DFT results

Crystal & Space group & Method & 11 component of the elastic stiffness tensor in Voigt notation [GPa] & 12 component of the elastic stiffness tensor in Voigt notation [GPa] & 13 component of the elastic stiffness tensor in Voigt notation [GPa] & 22 component of the elastic stiffness tensor in Voigt notation [GPa] & 23 component of the elastic stiffness tensor in Voigt notation [GPa] & 33 component of the elastic stiffness tensor in Voigt notation [GPa] \\
\hline
C28H32CdN2O4P2S4 & P-1 & r2SCAN+rVV10 & 17.3 & 6.9 & 14.5 & 13.2 & 8.1 & 32.4 \\